DFT results

Ge1 Hf1 Ni1 Si1 [Pmn21] | DFT (PBEsol) | unit cell volume 118.0 Å³ | number of formula units Z 2
Ag1 Au1 Se2 Te2 [P2/c] | r2SCAN meta-GGA | unit-cell volume (Z = 2) 320.3 Å³
ZrNb2CN2 [Imm2] | DFT (PBEsol) | unit-cell volume 133.9 Å³ | number of atoms in the cell 12
Ga1 In3 O6 [R3] | MACE-MPA-0 (machine-learned potential) | volume of the unit cell (hexagonal axes) 370.1 Å³ | number of atoms in the cell 30
B2 C1 La1 Pd2 [I4/mmm] | r2SCAN+SOC | unit cell volume 161.4 Å³ | number of atoms in the cell 12 | volume per atom 13.45 Å³
Co1 Ni3 Ra4 S8 [Amm2] | r2SCAN meta-GGA | conventional cell volume (Z = 2) 766.7 Å³
In2SeS [P3m1] | rev-vdW-DF2 | unit cell volume 228.0 Å³ | number of formula units Z 2
tetragonal cesium superoxide [I4/mmm] | B3LYP | volume of the conventional unit cell 152.8 Å³ | number of formula units Z 2
Li4Rh2AlGa [P-4m2] | LAK | unit cell volume 109.0 Å³ | number of formula units Z 1
As1 Bi1 Cl1 Cu1 [R3m] | MACE-MPA-0+D3(BJ) (machine-learned potential) | cell volume V (hexagonal axes, 12 atoms) 321.3 Å³
Ge1 Na2 O5 Zr1 [P21/c] | r2SCAN meta-GGA | unit cell volume 950.4 Å³ | number of formula units Z 8
Cd5 Hg1 S3 Se1 Te2 [Pm] | DFT (PBE) | conventional cell volume (Z = 1) 360.3 Å³
Hf1 O5 Sr3 [P2/c] | r2SCAN meta-GGA | volume of the unit cell 572.8 Å³ | number of formula units Z 4 | volume per atom 15.91 Å³
SnSe2 (tin(IV) selenide) [Pa-3] | PET-OMat-S (machine-learned potential) | cell volume V (12 atoms) 314.2 Å³
Ti5Pd [P4/mmm] | r2SCAN-L | conventional cell volume 100.4 Å³ | number of atoms in the cell 6
Cr1 Nb1 Si1 [P-62m] | DFT (PBE) | unit-cell volume (9 atoms) 126.5 Å³ | volume per atom 14.05 Å³